Simulation summary

- ScAs₃Se₆ (#174): r²SCAN+rVV10 mean atomic volume 29.8 A^3/atom
- P63/m Ba4Ta2O9(0001) on I-42d CuInSe2(103): r²SCAN+rVV10 with HSE06 band edges Ev(Ba₄Ta₂O₉) - Ev(CuInSe₂) -1.64 eV, Ec(Ba₄Ta₂O₉) - Ec(CuInSe₂) 3.22 eV
- Au₂SbSe (#166): DFT-r2SCAN plasma energy ħω_p 6.85 eV, rms band velocity at the Fermi level 10.1 ×10⁵ m/s, ρλ 11.3 ×10⁻¹⁶ Ω m², minimum plasma frequency 6.46 eV, largest intraband plasma frequency 7.04 eV, resistivity scaling figure of merit ρλ for the best axis 10.7 ×10⁻¹⁶ Ω m²
- AgFeOSe (#129): DFT-r2SCAN O quadrupolar coupling constant CQ (absolute value) 2.19 MHz, max. NQR freq. (O) 0.656 MHz, Vzz(Se) -5.21 ×10²¹ V/m², EFG asymmetry (Se) 0.27
- BaZnOS (Cmcm): DFT-r2SCAN energy above the ground-state hull 0.0 meV per atom, E_coh per atom 4.38 eV/atom, mass per unit volume 5.33 g cm⁻³
- strontium hafnium zirconium oxide (Sr₄HfZr₃O₁₂) (#2), absolute temperature 600 K: DFT-r2SCAN 50% quantile of the κL-weighted phonon frequency distribution for a 100 nm grain size 70 cm⁻¹, 90% quantile of the κL-weighted phonon frequency distribution for a 100 nm grain size 346 cm⁻¹
- TaMnIrAl intermetallic (#216): DFT-r2SCAN linear pressure coefficient of Eg -7.2 meV/GPa, calculated ∂Eg/∂(ln V) 1.82 eV, calculated direct band gap deformation potential ∂Eg,dir/∂ln V 1.91 eV, bulk modulus B 253 GPa
- CsHf₂(PO₄)₃ (#167), absolute temperature 300 K: DFT-r2SCAN κph 2.1 W/(m K), isotopically pure κph 2.1 W/(m K), κ_lat (grain size 100 nm) 1.6 W/(m K), thermal diffusivity α (lattice only) 1.1 mm²/s, volumetric specific heat at constant volume 1.89 MJ/(m³ K), heat-capacity-weighted anharmonic linewidth-to-frequency ratio in percent 2.3
- Nb6InSi (F4132): DFT-r2SCAN logarithmic moment ω_log of the Eliashberg spectral function at the r2SCAN level 16.2 meV, λL (clean limit, r2SCAN) 119 nm, ξ_clean (r²SCAN) 4 nm, Fermi-surface variation of the superconducting energy gap Δ calculated with r2SCAN 22 %, λep⟨(ħω)²⟩ with the r²SCAN functional 504 meV²
- C₄H₁₀N₁₀O₈P₂Zn₃ (#15): r²SCAN+rVV10 electron effective mass along a direction 16° from [001] 0.67 m_e, electron m* (∥ b) 0.89 m_e, electron effective mass at 16° from the normal to the bc plane 0.94 m_e
- In₀.₄₇Zn₀.₂₇W₀.₁₆Ga₀.₁O₁.₆ glass: r²SCAN+rVV10 (remark: a learned potential made the glass) Cahill-Watson-Pohl minimum thermal conductivity at T = 300 K 0.82 W/(m K), Cahill–Pohl κ_min(T → ∞) 0.90 W/(m K), longitudinal acoustic (LA) sound velocity vLA 4.52 km/s, transverse sound velocity vt 2.21 km/s
- In₂TeS₄ (#12): rev-vdW-DF2 calculated direct band gap 1.102 eV